First-principles data

PET-OMat-S (machine-learned potential) gives MnTe [Cmcm] (remark: doubtful: it relaxed to a cell whose proportions differ from the given one's by over 8%) a unit-cell volume of 185.9 Å³ and a number of formula units Z of 4. DFT-PBEsol predicts that Ru2O3 (ruthenium sesquioxide) [R-3c] has a volume of the unit cell (hexagonal axes) of 308.6 Å³, a number of atoms in the cell of 30 and a volume per atom of 10.29 Å³. DFT-HSE06 gives Hf3TiRh2 [P4/mmm] a unit-cell volume of 107.9 Å³ and a number of atoms in the cell of 6. PET-OMat-S+D3(BJ) (machine-learned potential) predicts that Bi3SbSe2Te4 [R3m] has a unit-cell volume (hexagonal axes) of 945.4 Å³ and a number of atoms in the cell of 30. r²SCAN+rVV10 predicts that Cu6W5S10Br6 [Cm] has a unit cell volume of 1120 Å³, a number of formula units Z of 2 and a volume per atom of 20.74 Å³. DFT-HSE06 gives YPtAu4 intermetallic [F-43m] a volume of the unit cell of 455.9 Å³ and a number of formula units Z of 4. MACE-MPA-0 (machine-learned potential) predicts that WMo5 intermetallic [C2/m] has a unit-cell volume of 188.8 Å³, a number of atoms in the cell of 12 and a volume per atom of 15.73 Å³. DFT-r2SCAN gives the scandium titanium silicide Sc2TiSi [I-4] a unit-cell volume of 633.9 Å³ and a number of formula units Z of 8. MACE-MPA-0+D3(BJ) (machine-learned potential) gives spinel magnesium indate [Fd-3m] a unit cell volume (Z = 8) of 721.8 Å³ and a volume per atom of 12.89 Å³. SG4 gives Ir2Ga2Sn intermetallic [P-3m1] a cell volume V (Z = 1) of 85.62 Å³. LAK gives the yttrium scandium gallium nitride YScGaN3 [Imm2] a unit cell volume of 147.1 Å³ and a number of atoms in the cell of 12. DFT-r2SCAN gives Ca2Pt4Si3Sb [P-4m2] a unit cell volume of 187.0 Å³ and a number of atoms in the cell of 10. DFT-PBE gives Pr2Mn2RuIn9 intermetallic [Cmcm] a unit-cell volume of 1278 Å³, a number of formula units Z of 4 and a volume per atom of 22.82 Å³. PET-OMat-S (machine-learned potential) gives MoIr2Cu intermetallic [P4/mmm] a unit-cell volume (4 atoms) of 56.76 Å³ and a volume per atom of 14.19 Å³. r²SCAN+rVV10 gives the indium niobium sulfide InNbS2 [P-6m2] a cell volume V of 78.92 Å³ and a number of formula units Z of 1. DFT-r2SCAN predicts that Mg3In2Ga4 [C2/c] has a cell volume V (36 atoms) of 731.2 Å³ and a volume per atom of 20.31 Å³. PET-OMat-S (machine-learned potential) predicts that MgGeP2 [P-4m2] has a cell volume V of 90.15 Å³, a number of formula units Z of 1 and a volume per atom of 22.54 Å³. r²SCAN+U gives orthorhombic lanthanum copper oxide a unit cell volume of 383.0 Å³ and a number of atoms in the cell of 28. MACE-MPA-0 (machine-learned potential) predicts that RhCu8 [I4/mmm] has a unit cell volume of 222.0 Å³ and a number of formula units Z of 2. r²SCAN+U predicts that the bismuth ruthenium oxide BiRuO4 [P21/c] has a cell volume (24 atoms) of 304.1 Å³ and a volume per atom of 12.67 Å³. r²SCAN+rVV10 gives Ga2Sb2Te5 [R3m] a unit cell volume (hexagonal axes, Z = 3) of 864.0 Å³. PET-OMAD-S (machine-learned potential) gives Al4N3P [Pm] a conventional cell volume of 100.1 Å³ and a number of formula units Z of 1. SevenNet-0 (machine-learned potential) gives the lanthanum rhodium fluoride LaRhF6 [R-3] a conventional cell volume (hexagonal axes) of 404.7 Å³ and a number of atoms in the cell of 24. r²SCAN+D3(BJ) predicts that TiZr2Se3S3 [P1] has a conventional cell volume of 207.5 Å³ and a number of formula units Z of 1.